{"formula": "LiS3SiV", "sg": "P-31m, no. 162", "xc": "r2SCAN+rVV10", "cell volume [Å³]": 206.9, "number of atoms in the cell": 12}
{"formula": "Ni", "sg": "I4/mmm", "xc": "DFT (LDA)", "cell volume (2 atoms) [Å³]": 20.25, "volume per atom [Å³]": 10.13}
{"formula": "AgAl", "sg": "R-3m, no. 166", "xc": "EAM (force field)", "remark": "doubtful: it relaxed to a cell whose proportions differ from the given one's by over 8%", "cell volume (hexagonal axes) [Å³]": 99.87, "number of atoms in the cell": 6, "volume per atom [Å³]": 16.64}
{"formula": "La2PtSiO6", "sg": "R-3", "xc": "MACE-MPA-0 (machine-learned potential)", "cell volume (hexagonal axes, Z = 3) [Å³]": 379.6, "volume per atom [Å³]": 12.65}
{"formula": "Al6As3Ga4In2P9", "sg": "P1, no. 1", "xc": "GFN1-xTB (tight binding)", "cell volume (Z = 1) [Å³]": 541.1, "volume per atom [Å³]": 22.54}
{"formula": "Ba2Te4Zr", "sg": "Pbam, no. 55", "xc": "r2SCAN+rVV10", "cell volume [Å³]": 529.5, "number of formula units Z": 2}
{"formula": "Br3KYb", "sg": "Pm-3m, no. 221", "xc": "r2SCAN+SOC", "cell volume [Å³]": 175.3, "number of formula units Z": 1}
{"formula": "fluorite-type lutetium dihydride", "sg": "Fm-3m, no. 225", "xc": "DFT-PBEsol", "cell volume (Z = 4) [Å³]": 122.3}
{"formula": "T′-phase lanthanum copper oxide", "xc": "DFT-PBE", "cell volume [Å³]": 204.5, "number of atoms in the cell": 14}
{"formula": "SiTi3Zn2", "sg": "P4/mmm, no. 123", "xc": "SevenNet-0 (machine-learned potential)", "cell volume (6 atoms) [Å³]": 88.60}
{"formula": "AgCu3Zn", "sg": "C2/c, no. 15", "xc": "DFT-r2SCAN", "cell volume [Å³]": 261.2, "number of atoms in the cell": 20}
{"formula": "OTa6", "sg": "C2/m, no. 12", "xc": "r2SCAN+SOC", "cell volume [Å³]": 227.7, "number of atoms in the cell": 14, "volume per atom [Å³]": 16.26}
{"formula": "P2YZr", "sg": "C2/m, no. 12", "xc": "DFT-HSE06", "cell volume [Å³]": 161.2, "number of formula units Z": 2, "volume per atom [Å³]": 20.15}
{"formula": "N4Sc2Zr3", "sg": "P-3m1, no. 164", "xc": "DFT-r2SCAN", "cell volume (9 atoms) [Å³]": 118.2}
{"formula": "calcium magnesium dioxide", "sg": "P3121, no. 152", "xc": "DFT-PBEsol", "cell volume (Z = 3) [Å³]": 165.4, "volume per atom [Å³]": 13.78}
{"formula": "Hf15O48Sr16Te", "sg": "P1, no. 1", "xc": "r2SCAN0", "cell volume [Å³]": 1086, "number of formula units Z": 1}
{"formula": "ordered PbS0.5Se0.5", "sg": "P4/mmm, no. 123", "xc": "PET-OMat-S (machine-learned potential)", "cell volume (4 atoms) [Å³]": 114.4}
{"formula": "Hg2Mg3SeTe4", "sg": "R3m, no. 160", "xc": "DFT-r2SCAN", "cell volume (hexagonal axes) [Å³]": 988.5, "number of formula units Z": 3}
{"formula": "YbAl3AmO7", "sg": "Cmm2", "xc": "DFT-r2SCAN", "cell volume [Å³]": 616.8, "number of formula units Z": 4}
{"formula": "NbW", "sg": "Cmme, no. 67", "xc": "DFT-PBE", "cell volume (8 atoms) [Å³]": 136.0}
{"formula": "Mn3NaNb4O12", "sg": "Im-3, no. 204", "xc": "PBE+U", "cell volume (Z = 2) [Å³]": 474.4}
{"formula": "Mo5Ag", "sg": "C2/m", "xc": "EAM (force field)", "cell volume (Z = 2) [Å³]": 193.8}
{"formula": "NbNi6Sn", "sg": "P4/mmm, no. 123", "xc": "PET-OMat-S (machine-learned potential)", "cell volume (Z = 1) [Å³]": 101.4}
{"formula": "Li3SbO4", "sg": "I4/mmm", "xc": "SevenNet-l3i5 (machine-learned potential)", "cell volume [Å³]": 154.2, "number of atoms in the cell": 16}